Computed values

- PdTa5 (No. 65): LDA unit cell volume (Z = 2) 200.7 Å³, volume per atom 16.73 Å³
- rock-salt HfN: SevenNet-0 (machine-learned potential) unit cell volume (8 atoms) 93.41 Å³, volume per atom 11.68 Å³
- GeSbTe3 (No. 148): rVV10 unit cell volume (hexagonal axes) 1011 Å³, number of formula units Z 6
- Mo3S8W (No. 187): GFN1-xTB (tight binding) (remark: doubtful: it relaxed to a cell whose proportions differ from the given one's by over 8%) unit cell volume 210.7 Å³, number of atoms in the cell 12
- NiSiTa (No. 12): HSE03 unit cell volume (12 atoms) 159.6 Å³, volume per atom 13.30 Å³
- L10 IrNb: MS2 unit cell volume (2 atoms) 31.20 Å³, volume per atom 15.60 Å³
- CuBe2GaSe4 (I-42m): r2SCAN unit cell volume (16 atoms) 310.6 Å³, volume per atom 19.41 Å³
- KBaBi2Nb3O12 (Cm): r2SCAN unit cell volume (Z = 2) 530.9 Å³
- Cd2Zn6SeS5Te2 (Cm): Stillinger-Weber (force field) unit cell volume (32 atoms) 755.8 Å³
- C3Si2Sn3 (No. 8): PET-MAD-S 1.6 (machine-learned potential) unit cell volume (Z = 2) 267.3 Å³
- AgLu3O6 (No. 2): PBEsol unit cell volume 126.2 Å³, number of atoms in the cell 10
- In4TeSe2S (Cm): MACE-MPA-0 (machine-learned potential) unit cell volume 486.5 Å³, number of formula units Z 2, volume per atom 30.41 Å³
- V4W3Fe (P4/mmm): r2SCAN unit cell volume (Z = 1) 112.2 Å³
- Li3O4Sb (No. 139): PBEsol unit cell volume (16 atoms) 147.4 Å³
- Al2Lu4O9 (No. 14): r2SCAN+rVV10 unit cell volume 767.4 Å³, number of atoms in the cell 60
- Bi2S3 (No. 166): r2SCAN+rVV10 unit cell volume (hexagonal axes, Z = 3) 393.0 Å³